{"compound": "LiInW2O8", "space_group": "C2/c", "method": "DFT (r2SCAN)", "heat capacity at 50 K and constant volume [J/(mol K)]": 34, "heat capacity at 100 K and constant volume [J/(mol K)]": 90, "heat capacity at 200 K and constant volume [J/(mol K)]": 174, "heat capacity at 298 K and constant volume [J/(mol K)]": 221, "heat capacity at 600 K and constant volume [J/(mol K)]": 272, "heat capacity at 1000 K and constant volume [J/(mol K)]": 289}
{"compound": "NbVO4", "space_group": "P2_1/c", "method": "r²SCAN+U", "heat capacity at 50 K and constant volume [J/(mol K)]": 9.6, "heat capacity at 100 K and constant volume [J/(mol K)]": 36.6, "heat capacity at 200 K and constant volume [J/(mol K)]": 87.0, "heat capacity at 298 K and constant volume [J/(mol K)]": 112.8, "heat capacity at 600 K and constant volume [J/(mol K)]": 138.6, "heat capacity at 1000 K and constant volume [J/(mol K)]": 145.2}
{"compound": "BaIr2B2", "space_group": "I4/mmm", "method": "DFT (r2SCAN)", "heat capacity at 50 K and constant volume [J/(mol K)]": 33.5, "heat capacity at 100 K and constant volume [J/(mol K)]": 60.5, "heat capacity at 200 K and constant volume [J/(mol K)]": 87.5, "heat capacity at 298 K and constant volume [J/(mol K)]": 102.5, "heat capacity at 600 K and constant volume [J/(mol K)]": 118.0, "heat capacity at 1000 K and constant volume [J/(mol K)]": 122.0}
{"compound": "ScV2O6", "space_group": "Cm", "method": "r²SCAN+U", "heat capacity at 50 K and constant volume [J/(mol K)]": 22.5, "heat capacity at 100 K and constant volume [J/(mol K)]": 65.7, "heat capacity at 200 K and constant volume [J/(mol K)]": 128.7, "heat capacity at 298 K and constant volume [J/(mol K)]": 162.9, "heat capacity at 600 K and constant volume [J/(mol K)]": 203.4, "heat capacity at 1000 K and constant volume [J/(mol K)]": 216.0}
{"compound": "MnP2O7", "space_group": "P21", "method": "r²SCAN+U", "heat capacity at 50 K and constant volume [J/(mol K)]": 16, "heat capacity at 100 K and constant volume [J/(mol K)]": 50, "heat capacity at 200 K and constant volume [J/(mol K)]": 112, "heat capacity at 298 K and constant volume [J/(mol K)]": 153, "heat capacity at 600 K and constant volume [J/(mol K)]": 211, "heat capacity at 1000 K and constant volume [J/(mol K)]": 234}
{"compound": "Mn3Ni5", "space_group": "Cmmm", "method": "DFT (r2SCAN)", "heat capacity at 50 K and constant volume [J/(mol K)]": 27.2, "heat capacity at 100 K and constant volume [J/(mol K)]": 101.6, "heat capacity at 200 K and constant volume [J/(mol K)]": 165.6, "heat capacity at 298 K and constant volume [J/(mol K)]": 183.2, "heat capacity at 600 K and constant volume [J/(mol K)]": 195.2, "heat capacity at 1000 K and constant volume [J/(mol K)]": 197.6}
{"compound": "Ba2SrGa2As4", "space_group": "C2/m", "method": "r²SCAN+rVV10", "heat capacity at 50 K and constant volume [J/(mol K)]": 96.3, "heat capacity at 100 K and constant volume [J/(mol K)]": 169.2, "heat capacity at 200 K and constant volume [J/(mol K)]": 207.9, "heat capacity at 298 K and constant volume [J/(mol K)]": 216.9, "heat capacity at 600 K and constant volume [J/(mol K)]": 222.3, "heat capacity at 1000 K and constant volume [J/(mol K)]": 224.1}
{"compound": "Nd2MgTiO6", "space_group": "P21/c", "method": "DFT (r2SCAN)", "heat capacity at 50 K and constant volume [J/(mol K)]": 28, "heat capacity at 100 K and constant volume [J/(mol K)]": 75, "heat capacity at 200 K and constant volume [J/(mol K)]": 154, "heat capacity at 298 K and constant volume [J/(mol K)]": 195, "heat capacity at 600 K and constant volume [J/(mol K)]": 233, "heat capacity at 1000 K and constant volume [J/(mol K)]": 243}
{"compound": "B82-Zr2Al", "space_group": "P6_3/mmc", "method": "DFT (r2SCAN)", "heat capacity at 50 K and constant volume [J/(mol K)]": 18.9, "heat capacity at 100 K and constant volume [J/(mol K)]": 44.4, "heat capacity at 200 K and constant volume [J/(mol K)]": 63.9, "heat capacity at 298 K and constant volume [J/(mol K)]": 69.6, "heat capacity at 600 K and constant volume [J/(mol K)]": 73.5, "heat capacity at 1000 K and constant volume [J/(mol K)]": 74.4}
{"compound": "CsCd4P3", "space_group": "P4/mmm", "method": "r²SCAN+rVV10", "heat capacity at 50 K and constant volume [J/(mol K)]": 92.0, "heat capacity at 100 K and constant volume [J/(mol K)]": 144.0, "heat capacity at 200 K and constant volume [J/(mol K)]": 180.0, "heat capacity at 298 K and constant volume [J/(mol K)]": 190.4, "heat capacity at 600 K and constant volume [J/(mol K)]": 196.8, "heat capacity at 1000 K and constant volume [J/(mol K)]": 198.4}
{"compound": "HoCu3Fe4O12", "space_group": "Im-3", "method": "r²SCAN+U", "heat capacity at 50 K and constant volume [J/(mol K)]": 48, "heat capacity at 100 K and constant volume [J/(mol K)]": 142, "heat capacity at 200 K and constant volume [J/(mol K)]": 296, "heat capacity at 298 K and constant volume [J/(mol K)]": 380, "heat capacity at 600 K and constant volume [J/(mol K)]": 462, "heat capacity at 1000 K and constant volume [J/(mol K)]": 486}
{"compound": "K2VAs2", "space_group": "Ibam", "method": "r²SCAN+rVV10", "heat capacity at 50 K and constant volume [J/(mol K)]": 49.5, "heat capacity at 100 K and constant volume [J/(mol K)]": 87.5, "heat capacity at 200 K and constant volume [J/(mol K)]": 111.5, "heat capacity at 298 K and constant volume [J/(mol K)]": 118.5, "heat capacity at 600 K and constant volume [J/(mol K)]": 123.0, "heat capacity at 1000 K and constant volume [J/(mol K)]": 124.0}